Computed values

compound & space group & system & theory & remark & result \\
\hline
PbNdInCl6 & P-31c & - & r²SCAN+rVV10 & - & CBM effective mass 3.60 m0 \\
LaGaIrO6 & P-31c & at 600 K & DFT-r2SCAN & - & size of cubic forces relative to harmonic forces in per cent for classical thermal motion 21; four-phonon percentage of the total scattering rate of heat-carrying phonons 10; percentage of κ_lat carried by phonon coherences 23 \\
Ni2PdGe2 & Immm & - & DFT-r2SCAN & - & absolute value of eQV_zz/h at the palladium nucleus 108 MHz; max. NQR freq. (Pd) 32.1 MHz; principal EFG component Vzz at the Ge site 10.2 ×10²¹ V/m²; Ge-site field-gradient asymmetry parameter 0.50; absolute value of eQV_zz/h at the germanium nucleus 48.2 MHz; max. NQR freq. (Ge) 7.86 MHz \\
triclinic AuAgRbBr6 & #1 & - & r²SCAN+rVV10 & - & hole mass 16° off [10−1] 1.9 m0; hole mass 7° off [110] 6.0 m0; hole mass 7° off [1−11] 21 m0 \\
trigonal RuNiF6 & #149 & -2% axial strain in the [1-100] direction & DFT-HSE06 & - & maximum spin magnetic moment on a single atom 1.802 μB \\
trigonal CrAu2O2 & #164 & (0001) biaxial strain, ε = +1% & PBEsol+DMFT & - & highest long-lived on-site d-electron moment in the paramagnetic (PM) phase 2.853 μB; largest equal-time local magnetic moment of any d shell 3.023 μB \\
Li4BeN2 & R-3m & - & r²SCAN + spin-orbit coupling & - & spin splitting ΔEVB 0.00 meV; valence-band spin-splitting constant 0.00 eV Å; conduction-electron spin splitting 0.00 meV; spin-splitting parameter α of the conduction band 0.00 eV Å \\
Ga3TeSeS & - & 2D sheet & DFT (LDA) & doubtful & electron affinity 4.19 eV \\
monoclinic C8H18N4O6 & #14 & - & r²SCAN+rVV10 & - & H–N nearest-neighbor distance 1.01 Å; C–H nearest-neighbor distance 1.09 Å; H–O nearest-neighbor distance 1.14 Å; C–O nearest-neighbor distance 1.23 Å \\
trigonal KNaCmF6 & #147 & - & DFT-r2SCAN & - & M_tot 6 μB per formula unit; net magnetization 0.55 T \\
trigonal Cu3ZnO6H6Cl2 & #164 & - & r²SCAN+rVV10 & - & pressure derivative of the band gap 6.1 meV/GPa; calculated derivative of the band gap with respect to ln V -0.31 eV; calculated logarithmic volume derivative of the minimum direct bandgap 0.22 eV; log-log slope of magnetic moment versus volume 0.01; modulus of hydrostatic compression 50.1 GPa \\
Ca2BiH & P4/nmm & at 300 K & DFT-r2SCAN & - & frequency at which the normalised accumulated lattice thermal conductivity for 100 nm crystallites reaches 50% 61 cm⁻¹; frequency at which the normalised accumulated lattice thermal conductivity for 100 nm crystallites reaches 90% 204 cm⁻¹ \\
hexagonal ZnZr4GeC2 & #187 & - & DFT-r2SCAN & - & zirconium 4d density of states at the Fermi energy per eV per zirconium atom 0.75; zinc 3d density of states at the Fermi energy per eV per zinc atom 0.016; germanium 4s density of states at the Fermi energy per eV per germanium atom 0.007; germanium 4p density of states at the Fermi energy per eV per germanium atom 0.13; carbon 2p density of states at the Fermi energy per eV per carbon atom 0.10 \\
AlGa3As2Sb2 & C2 & - & DFT-HSE06 & - & volumetric mass density 5.059 g/cm³; average nearest-neighbor distance ⟨dNN⟩ 2.518 Å; unit cell dimension a 13.19 Å; unit-cell parameter b 5.920 Å; unit cell dimension c 5.918 Å; angle β between the conventional lattice vectors a and c 116.6 degrees \\
rhombohedral TlGdSe2 & #166 & - & B3PW91 & - & calculated band gap 1.86 eV \\
tetragonal Al4ZnCu3La2 & #115 & neutral Al-on-La antisite, simulation box of 30 atoms & DFT-HSE06 & - & electronic density of states near the Fermi level (within about 0.4 eV) 0.382 states/eV per atom \\